{"compound": "MoTiO4F2", "space_group": "P21/m, monoclinic", "method": "a learned potential, on a structure that the potential relaxed and DFT didn't", "MLIP-relaxed volume (no DFT relaxation) [Å³/atom]": 12.09, "MLIP formation energy (MLIP-relaxed structure, no DFT relaxation) [eV per atom]": -2.659, "MLIP energy above competing phases (MLIP-relaxed structure, no DFT relaxation) [meV/atom]": 36}
{"compound": "LiV2N3", "space_group": "P63/mcm", "method": "a learned potential, on a structure that the potential relaxed and DFT didn't", "MLIP-relaxed volume (no DFT relaxation) [Å³/atom]": 8.22, "MLIP formation energy (MLIP-relaxed structure, no DFT relaxation) [eV per atom]": -0.931, "MLIP energy above competing phases (MLIP-relaxed structure, no DFT relaxation) [meV/atom]": 59}